DFT results

r2SCAN+rVV10 predicts that La$_3$SnSb (lanthanum tin antimonide) (space group Cmmm) has a principal EFG component V$_{zz}$ at La of 14.60 10²¹ V/m², a lanthanum quadrupole asymmetry parameter of 0.26 and a highest zero-field ¹³⁹La quadrupole resonance frequency of 15.48 MHz.
r2SCAN+rVV10 gives SrLa$_3$SbSe$_3$ (space group Pm$\bar{3}$m) (element: La) a principal EFG component V$_{zz}$ at La of -9.95 10²¹ V/m², a lanthanum quadrupole asymmetry parameter of 0.00, a magnitude of eQV_zz/h for ¹³⁹La of 49.54 MHz and a highest zero-field ¹³⁹La quadrupole resonance frequency of 10.62 MHz.